Computed values

With r2SCAN, we obtain for NbCo$_{2}$Zn [P4/mmm] an energy above hull of 113 meV/atom, a cohesive energy of 4.41 eV/atom, a states at Fermi level of 0.49 per eV per atom, an unenhanced Sommerfeld coefficient of 4.64 mJ/(mol K²) and a density of 8.70 g/cm³. With r2SCAN, we obtain for CaMg9Ag3 [C2/m] an energy above hull of 16 meV/atom, a cohesive energy of 2.14 eV/atom, a states at Fermi level of 0.45 per eV per atom, an unenhanced Sommerfeld coefficient of 13.9 mJ/(mol K²) and a density of 3.43 g/cm³. With r2SCAN, we obtain for Rh$_{14}$CuAl [P4/mmm] an energy above hull of 47 meV/atom, a cohesive energy of 5.33 eV/atom, a states at Fermi level of 1.27 per eV per atom, an unenhanced Sommerfeld coefficient of 47.8 mJ/(mol K²) and a density of 11.67 g/cm³. With r²SCAN+rVV10, we obtain for La$_{2}$YTe$_{3}$ [Immm] an energy above hull of 19 meV/atom, a cohesive energy of 5.12 eV/atom, a states at Fermi level of 0.65 per eV per atom, an unenhanced Sommerfeld coefficient of 9.12 mJ/(mol K²), a density of 6.46 g/cm³ and a formation energy with spin-orbit coupling of -1.727 eV/atom.